We ran DFT-r2SCAN on Hg2Zn4S3Se3 [No. 156] and found that its atomic volume is 23 A^3/atom.
When Ca2OSe [No. 129] is calculated with SevenNet-l3i5 (machine-learned potential), the atomic volume is 21 A^3/atom.
We ran DFT-PBEsol on intermetallic Y3IrNi2Al3 [No. 189] and found that its atomic volume is 18 A^3/atom.
We ran DFT-r2SCAN on intermetallic ZrAu3Al2 [No. 194] and found that its atomic volume is 18 A^3/atom.
When lanthanum sesquiselenide (La2Se3) [No. 167] is calculated with DFT-r2SCAN, the atomic volume is 34 A^3/atom.
When magnesium peroxide (MgO2) [No. 205] is calculated with DFT-r2SCAN, the atomic volume is 9 A^3/atom.
When the sodium rhenium chloride NaReCl6 [No. 148] is calculated with PET-OMat-S (machine-learned potential), the atomic volume is 31 A^3/atom.
When intermetallic PdGaSn [No. 62] is calculated with DFT-r2SCAN, the atomic volume is 20 A^3/atom.
We ran DFT-PBEsol on HgCd2STe2 [No. 5] and found that its atomic volume is 27 A^3/atom.
When the scandium indium telluride Sc5InTe4 [No. 87] (at 0.5 GPa) is calculated with BEEF-vdW, the atomic volume is 26 A^3/atom.
We ran DFT-HSE06 on intermetallic Ta2W3Ti2 [No. 166] and found that its atomic volume is 16 A^3/atom.
When CdTiTeO6 [No. 149] is calculated with MS0, the atomic volume is 13 A^3/atom.